Computed values

A zirconium substitutional on dysprosium in DyKS2 (space group #166) was studied in r2SCAN+rVV10 with HSE06 band edges (remark: further charges may be stable), where its non-4f unpaired-electron count for net charge +1 equals 0.00 and its non-4f unpaired-electron count for net charge 0 equals 1.

Within r2SCAN+rVV10 with HSE06 band edges, Sm on Pt's site in Rb2Pt3S4 (space group Fmmm) (site 8e at 0.25 0.25 0) is found to have a non-4f unpaired-electron count for net charge +1 of 0.00 and a non-4f unpaired-electron count for net charge 0 of 1.